Simulation summary

- trigonal PdPt2In3 (No. 164): r2SCAN unit-cell volume (6 atoms) 106.2 Å³
- monoclinic Cs3PtP2 (No. 15): r²SCAN+rVV10 unit-cell volume (24 atoms) 812.4 Å³
- cubic W3Fe (No. 225): r2SCAN (remark: not the ground state) unit-cell volume 239.5 Å³, number of formula units Z 4, volume per atom 14.97 Å³
- RhPd7Se (Amm2): PBE unit-cell volume (Z = 2) 285.8 Å³
- cubic RhSi2 (No. 225): HSE06 unit-cell volume (12 atoms) 177.2 Å³
- tetragonal EuSO4 (No. 88): r²SCAN+rVV10 unit-cell volume 299.5 Å³, number of formula units Z 4, volume per atom 12.48 Å³
- tetragonal EuHfO2Cl2 (No. 99): PBEsol unit-cell volume 100.0 Å³, number of atoms in the cell 6, volume per atom 16.67 Å³
- InGa2Te2 (Cm): r2SCAN unit-cell volume 268.2 Å³, number of formula units Z 2, volume per atom 26.82 Å³
- Ni2SiGe (P21): PBEsol unit-cell volume 95.41 Å³, number of atoms in the cell 8
- rhombohedral Sc2AlSbS6 (No. 148): r²SCAN+rVV10 unit-cell volume (hexagonal axes) 1276 Å³, number of atoms in the cell 60
- InAl3N4 (Pm): LDA unit-cell volume 90.77 Å³, number of formula units Z 1
- monoclinic SrCaLaBiO6 (No. 4): r²SCANh unit-cell volume (20 atoms) 295.6 Å³
- OsOF3 (Cc): r²SCAN+rVV10 unit-cell volume 243.4 Å³, number of formula units Z 4
- orthorhombic UO2Cl (No. 63): PBEsol unit-cell volume (16 atoms) 318.7 Å³
- tetragonal Pt9ZnSn2 (No. 123): r2SCAN unit-cell volume 189.4 Å³, number of atoms in the cell 12
- Sn2SSe2Te (Pm): r²SCAN+D3(BJ) unit-cell volume 163.6 Å³, number of formula units Z 1
- triclinic Cu8Zn2GaGe (No. 2): MACE-MPA-0 (machine-learned potential) unit-cell volume 154.7 Å³, number of formula units Z 1
- tetragonal KTiH5 (No. 85): PBE unit-cell volume 132.9 Å³, number of atoms in the cell 14
- monoclinic PdCrSe4 (No. 10): rev-vdW-DF2 unit-cell volume (Z = 1) 120.7 Å³, volume per atom 20.11 Å³
- tetragonal SiC (No. 115): GFN1-xTB (tight binding) unit-cell volume 90.52 Å³, number of atoms in the cell 8
- tetragonal CoPb2 (No. 140): SevenNet-0 (machine-learned potential) unit-cell volume (12 atoms) 257.7 Å³
- tetragonal TaW5Nb2 (No. 139): PET-OMat-S (machine-learned potential) unit-cell volume (Z = 2) 269.6 Å³
- tetragonal RbMgBi (No. 129): r2SCAN unit-cell volume (6 atoms) 216.0 Å³
- PdTeSe (P21/m): PBEsol unit-cell volume (6 atoms) 129.3 Å³, volume per atom 21.55 Å³